Calculated properties

formula; space group; theory; result
BaGa2Se3S; Ama2; r²SCAN; net spin moment 0.0 Bohr magnetons per atom
CoNi2Cu; P4/mmm; r²SCAN; "cobalt site moment 2.03 μ_B; nickel site moment 0.67 μ_B"